Computed values

Task: estimate the r²SCAN result for ordered Ba$_{0.5}$Sr$_{0.5}$Au (P4/mmm).
Answer: wavelength (dip in reflectance) 440 nm and reflectance (dip in reflectance) 16 %

Task: estimate the r²SCAN result for ordered Ta$_{0.75}$Nb$_{0.25}$ (Fm$\bar{3}$m).
Answer: wavelength (dip in reflectance) 570 nm and reflectance (dip in reflectance) 38 %